compound, space group, system, theory, remark, result
ZrNpLi2O6, "R3, No. 146", -, DFT (r2SCAN), -, shortest Li–O bond length 1.98 Å; shortest Np–O bond length 2.06 Å; shortest Zr–O bond length 2.08 Å
MoB2, "P63/mmc, No. 194", in the CrB2 lattice, PET-OMat-S (machine-learned potential), without LO-TO splitting, ω_max(Γ) 1068 1/cm